r²SCAN run on orthorhombic TaFeSi (No. 62) finished: volume of the conventional unit cell (Z = 4) = 163.3 Å³, volume per atom = 13.61 Å³
r²SCAN+rVV10 run on cubic Co9S8 (No. 225) finished: conventional cell volume (Z = 4) = 907.1 Å³
r²SCAN+D3(BJ) run on Sb2Te3 (C2/m) finished: conventional cell volume (Z = 4) = 662.3 Å³
DFT-LDA run on tetragonal O (No. 139) finished: unit-cell volume (4 atoms) = 38.71 Å³, volume per atom = 9.678 Å³
MACE-MPA-0 (machine-learned potential) run on Ni10AlGaAs2 (I4/mmm) finished: unit cell volume (28 atoms) = 344.4 Å³
r²SCAN run on CsLiMgO2 (C2/m) finished: volume of the unit cell (Z = 4) = 306.2 Å³
r²SCAN run on Mg2AgInTe4 (I-42m) finished: cell volume = 543.2 Å³, number of atoms in the cell = 16, volume per atom = 33.95 Å³
GGA-PBE run on cubic Sc3GaN (No. 221) finished: volume of the conventional unit cell (Z = 1) = 84.30 Å³
HSE run on B5AlN4As2 (P3m1) finished: unit cell volume = 109.7 Å³, number of atoms in the cell = 12
r²SCAN run on trigonal Ti2MoC2Si (No. 156) finished: conventional cell volume = 143.3 Å³, number of formula units Z = 2, volume per atom = 11.94 Å³
r²SCAN run on rhombohedral V3AuC2 (No. 166) finished: volume of the conventional unit cell (hexagonal axes) = 1217 Å³, number of formula units Z = 18
GGA-PBE run on monoclinic MgZn3S2Se2 (No. 6) finished: conventional cell volume = 361.1 Å³, number of formula units Z = 2, volume per atom = 22.57 Å³
PET-MAD-S 1.6 (machine-learned potential) run on tetragonal Zr3ScV4Ge4 (No. 107) finished: unit cell volume = 406.9 Å³, number of formula units Z = 2
HSE run on NiTa2O6 (P42/mnm) finished: volume of the unit cell (18 atoms) = 203.6 Å³
r²SCAN+U run on Ni4TaNb4Sb3O24 (Cmm2) finished: unit-cell volume (144 atoms) = 1624 Å³, volume per atom = 11.28 Å³
SevenNet-0 (machine-learned potential) run on orthorhombic HfTi3O8 (No. 21) finished: unit cell volume = 297.1 Å³, number of atoms in the cell = 24
GGA-PBEsol run on hexagonal Cd2WVN4 (No. 187) finished: unit cell volume = 87.76 Å³, number of atoms in the cell = 8
GGA-PBEsol run on rhombohedral AuAgIn (No. 160) finished: volume of the unit cell (hexagonal axes, 9 atoms) = 168.4 Å³, volume per atom = 18.72 Å³
r²SCAN run on cubic Al3GaAs4 (No. 215) finished: unit cell volume (8 atoms) = 183.5 Å³, volume per atom = 22.94 Å³
r²SCAN run on monoclinic Y5ZrN4 (No. 12) finished: unit cell volume (20 atoms) = 349.0 Å³
PET-MAD-S 1.6 (machine-learned potential) run on Nb2SnC MAX phase (P63/mmc) finished: cell volume V = 127.8 Å³, number of atoms in the cell = 8, volume per atom = 15.98 Å³
HSE run on trigonal CaZn2Sb2 (No. 164) finished: cell volume V = 129.0 Å³, number of atoms in the cell = 5, volume per atom = 25.81 Å³
r²SCAN+rVV10 run on tetragonal CaFeO2 (No. 115) finished: unit cell volume (Z = 1) = 48.64 Å³
EAM (force field) run on trigonal CoNi3Cu2 (No. 156) finished: cell volume V (6 atoms) = 67.45 Å³
r²SCAN+U run on orthorhombic Sc2GaTiO6 (No. 33) finished: unit-cell volume = 464.8 Å³, number of formula units Z = 4, volume per atom = 11.62 Å³
GGA-PBE run on Ge-IV finished: unit-cell volume (16 atoms) = 352.2 Å³
HSEsol run on orthorhombic Li2AuP (No. 63) finished: unit cell volume = 260.5 Å³, number of formula units Z = 4, volume per atom = 16.28 Å³
PET-OMat-S (machine-learned potential) run on rhombohedral MgZn4S5 (No. 160) finished: conventional cell volume (hexagonal axes) = 623.0 Å³, number of formula units Z = 3
r²SCAN run on orthorhombic MgPuO4 (No. 65) finished: unit-cell volume (Z = 2) = 147.1 Å³
SevenNet-l3i5+D3(BJ) (machine-learned potential) run on Al2Ge4O11 (P-1) finished: unit cell volume = 236.9 Å³, number of atoms in the cell = 17, volume per atom = 13.93 Å³
r²SCAN+U+rVV10 run on monoclinic RbMo3Cl7 (No. 15) finished: unit-cell volume = 2343 Å³, number of atoms in the cell = 88
PET-OMat-S (machine-learned potential) run on monoclinic CoRuSb2 (No. 11) finished: volume of the unit cell (Z = 2) = 143.6 Å³